crystal, space group, functional, shear elastic modulus [GPa], Young's modulus [GPa]
pyrite-type PtSb2, Pa-3, r²SCAN+rVV10, 71, 180
YbAgSn, P-6m2, r²SCAN+rVV10, 40, 101